{"formula": "rutile TiO2", "sg": "P42/mnm", "xc": "MACE-MPA-0+D3(BJ) (machine-learned potential)", "conventional cell volume (6 atoms) [Å³]": 62.86, "volume per atom [Å³]": 10.48}
{"formula": "tin zinc sulfide (SnZn5S6)", "sg": "P3m1", "xc": "revPBE", "conventional cell volume (12 atoms) [Å³]": 270.8, "volume per atom [Å³]": 22.56}
{"formula": "scandium lutetium aluminum oxide (ScLuAl2O6)", "sg": "I-42m", "xc": "r²SCAN", "conventional cell volume [Å³]": 191.7, "number of atoms in the cell": 20}
{"formula": "Al4PAs3", "sg": "P3m1", "xc": "r²SCAN", "conventional cell volume [Å³]": 178.3, "number of atoms in the cell": 8}
{"formula": "Ag-Al compound AgAl7", "sg": "Pmmm", "xc": "HSE12s", "conventional cell volume [Å³]": 132.2, "number of atoms in the cell": 8, "volume per atom [Å³]": 16.52}
{"formula": "Ga15BN16", "sg": "Im-3m", "xc": "r2SCANh", "conventional cell volume [Å³]": 579.8, "number of formula units Z": 2, "volume per atom [Å³]": 9.060}
{"formula": "SrMg2Bi2", "sg": "P-3m1", "xc": "r2SCAN+rVV10", "conventional cell volume (5 atoms) [Å³]": 158.2}
{"formula": "Ti-Ru-Rh compound Ti3RuRh2", "sg": "P4/mmm", "xc": "LDA", "conventional cell volume (Z = 1) [Å³]": 84.09, "volume per atom [Å³]": 14.01}
{"formula": "SrAs2P", "sg": "C2/m", "xc": "r2SCAN+rVV10", "conventional cell volume [Å³]": 384.0, "number of formula units Z": 4}
{"formula": "In6PN5", "sg": "P31m", "xc": "r²SCAN", "conventional cell volume [Å³]": 203.7, "number of atoms in the cell": 12}
{"formula": "Sc-Ni-Al compound ScNi4Al", "sg": "Cmmm", "xc": "r²SCAN", "conventional cell volume [Å³]": 156.0, "number of formula units Z": 2}
{"formula": "perovskite KUO3", "xc": "r2SCANh", "conventional cell volume [Å³]": 79.08, "number of atoms in the cell": 5}
{"formula": "Ag-Cu-Bi compound AgCu2Bi4", "sg": "R-3m", "xc": "HSE", "conventional cell volume (hexagonal axes) [Å³]": 518.6, "number of formula units Z": 3}
{"formula": "Ti4GaC2Bi", "sg": "P-6m2", "xc": "GGA-PBE", "conventional cell volume [Å³]": 119.8, "number of atoms in the cell": 8}
{"formula": "Nb4C3N", "sg": "Fmm2", "xc": "MACE-MPA-0 (machine-learned potential)", "conventional cell volume [Å³]": 370.2, "number of atoms in the cell": 32}
{"formula": "Ag2PdSn", "sg": "Pmn21", "xc": "GGA-PBEsol", "conventional cell volume [Å³]": 137.2, "number of formula units Z": 2, "volume per atom [Å³]": 17.15}